Calculated properties

1. Y3FeAg (space group P21/m, No. 11), (010) surface, d_slab = 3.8 Å: r2SCAN calculated band gap 0.00 eV
2. SrLaIn4 (space group F-43m): r2SCAN mean Bader basin volume (Sr) 21.0 Å³, mean Bader basin volume (La) 27.6 Å³, mean Bader basin volume (In) 29.8 Å³